Formula	Symmetry	Functional	Unit cell volume (hexagonal axes) [Å³]	Number of formula units Z
K4BeAs2	R-3m	HSE06	728.1	3